{"compound": "ScPb2TaO6 (scandium lead tantalum oxide)", "space_group": "Pmm2", "method": "r²SCAN", "cell volume V (10 atoms) [Å³]": 138.2}
{"compound": "Sr3Rh4As4 (strontium rhodium arsenide)", "space_group": "Pmmm", "method": "r²SCAN", "conventional cell volume [Å³]": 228.1, "number of atoms in the cell": 11}
{"compound": "Ba2SrIrO6 (barium strontium iridium oxide)", "space_group": "C2/m", "method": "MACE-MPA-0 (machine-learned potential)", "volume of the unit cell (20 atoms) [Å³]": 324.7}
{"compound": "MgNiFeSnSe4", "space_group": "P4mm", "method": "r²SCAN+rVV10", "unit cell volume (8 atoms) [Å³]": 171.8}
{"compound": "Nb3Mo5 intermetallic", "space_group": "Im-3m", "method": "r²SCAN", "unit cell volume [Å³]": 262.4, "number of atoms in the cell": 16}
{"compound": "anti-Ruddlesden–Popper Ca4As2O", "space_group": "I4/mmm", "method": "PET-MAD-S 1.6 (machine-learned potential)", "unit cell volume [Å³]": 316.0, "number of atoms in the cell": 14, "volume per atom [Å³]": 22.57}
{"compound": "Tl2O2ClBr", "space_group": "Pmm2", "method": "rVV10", "volume of the unit cell [Å³]": 136.2, "number of atoms in the cell": 6}
{"compound": "Sn2F3Br", "space_group": "Cmcm", "method": "PBEsol", "unit cell volume (Z = 4) [Å³]": 501.0}
{"compound": "ZrTeHI", "space_group": "R3m", "method": "LDA", "volume of the unit cell (hexagonal axes) [Å³]": 261.5, "number of formula units Z": 3}
{"compound": "InGa3Se4", "space_group": "P3m1", "method": "r²SCAN+rVV10", "unit cell volume [Å³]": 205.2, "number of atoms in the cell": 8, "volume per atom [Å³]": 25.65}
{"compound": "Zr2InN (zirconium indium nitride)", "space_group": "R-3m", "method": "HSE03", "conventional cell volume (hexagonal axes) [Å³]": 208.1, "number of formula units Z": 3}
{"compound": "Ag8GeS6", "space_group": "Pna2_1", "method": "PBE+D3", "cell volume (Z = 4) [Å³]": 1163}